First-principles data

| Compound | Symmetry | Theory | Result |
|---|---|---|---|
| LiCuO₂ | C2/m, no. 12 | PBEsol+U | conventional cell volume 71.79 Å³; number of atoms in the cell 8 |
| ordered Mg₀.₅Cd₀.₅Se | P4̄m2, no. 115 | WC | conventional cell volume 108.3 Å³; number of atoms in the cell 4; volume per atom 27.06 Å³ |
| Sc4CoRhCu2 | R-3m | DFT-r2SCAN | conventional cell volume (hexagonal axes, 24 atoms) 397.2 Å³ |
| Ga₅AlAs₄Sb₂ | P3m1, no. 156 | DFT-r2SCAN | conventional cell volume (Z = 1) 297.8 Å³ |
| Nb₈Fe | Fmmm, no. 69 | DFT-PBEsol | conventional cell volume 598.9 Å³; number of formula units Z 4; volume per atom 16.64 Å³ |
| Mn | P63/mmc | DFT-PBEsol | conventional cell volume (4 atoms) 41.27 Å³ |
| Tl4BaSe7 | P4212 | r2SCAN+rVV10 | conventional cell volume 666.7 Å³; number of formula units Z 2 |
| Ga2ScAlO6 | R-3 | MACE-MPA-0 (machine-learned potential) | conventional cell volume (hexagonal axes, 30 atoms) 315.9 Å³; volume per atom 10.53 Å³ |
| CaBe₂As₂ | P3̄m1, no. 164 | DFT-r2SCAN | conventional cell volume (5 atoms) 88.20 Å³ |
| Cr₄C₃N | Fmm2, no. 42 | DFT-r2SCAN | conventional cell volume 258.9 Å³; number of atoms in the cell 32 |
| HgCd₂TeSe₂ | Cc, no. 9 | r2SCAN+rVV10 | conventional cell volume 731.0 Å³; number of formula units Z 4 |
| CuZnO₂ | P3m1, no. 156 | MACE-MPA-0 (machine-learned potential) | conventional cell volume 48.29 Å³; number of formula units Z 1 |
| Lu2PbCl2 | R-3m | optB88-vdW | conventional cell volume (hexagonal axes) 412.0 Å³; number of atoms in the cell 15 |
| La₄PtGa₁₂ | Im3̄m, no. 229 | DFT-r2SCAN | conventional cell volume 698.4 Å³; number of formula units Z 2 |
| Cs2PtH2 | I4/mmm | vdW-DF3-opt2 | conventional cell volume 251.0 Å³; number of formula units Z 2 |
| Sr3Ga2O6 | R-3c | DFT-HSE06 | conventional cell volume (hexagonal axes) 3202 Å³; number of formula units Z 18; volume per atom 16.17 Å³ |